Formula & Symmetry & Functional & Remark & Result \\
\hline
TiNiCu & No. 62 & r2SCAN meta-GGA & - & ε′(633 nm) 13; imaginary part of the dielectric function at 633 nm 22 \\
WCr$_2$ & No. 227 & SevenNet-l3i5 (machine-learned potential) & without LO-TO splitting & maximum zone-center phonon frequency (no LO-TO splitting) 275 1/cm \\
GdPuBr$_6$ & No. 5 & r2SCAN+rVV10 & - & formation energy relative to the convex hull 40 meV atom⁻¹; cohesive energy 4.10 eV per atom; volumetric mass density 5.09 g/cm3; energy of formation including the spin-orbit interaction -1.972 eV per atom \\
K$_2$Ca$_2$(CO$_3$)$_3$ & No. 146 & r2SCAN meta-GGA & - & effective mass of holes in the a–b plane 23 m_0; hole effective mass along [001] 16 m_0 \\